DFT results

r²SCAN predicts that LiSmP4O12 in #15 has a unit cell volume of 903.6 Å³ and a number of atoms in the cell of 72.
PBEsol gives TaNb2Au6Ga3 in #65 a unit cell volume (Z = 2) of 402.3 Å³ and a volume per atom of 16.76 Å³.
optB88-vdW predicts that NiSn in #194 has a unit cell volume of 70.17 Å³ and a number of formula units Z of 2.
r²SCAN+D3(BJ) gives RbKAlF5 in #47 a unit cell volume of 133.5 Å³, a number of formula units Z of 1 and a volume per atom of 16.69 Å³.